First-principles data

## MoTa₆W₂ in C2/m, monoclinic
r²SCAN results
unscreened Drude plasma frequency ħω_p: 6.32 eV
minimum unscreened plasma energy over polarizations: 5.44 eV
energy of the lowest plasmon mode: 23.33 eV
plasmonic FOM (−Re ε/Im ε) at 633 nm: 0.04
total solar absorptance of an opaque surface: 35 %
daylight transmittance of a 10 nm film: 23 %

## RhRu₂ in Cm, monoclinic
r²SCAN results
unscreened Drude plasma frequency ħω_p: 7.06 eV
minimum unscreened plasma energy over polarizations: 6.52 eV
energy of the lowest plasmon mode: 10.30 eV
plasmonic FOM (−Re ε/Im ε) at 633 nm: 0.17
total solar absorptance of an opaque surface: 25 %
daylight transmittance of a 10 nm film: 6 %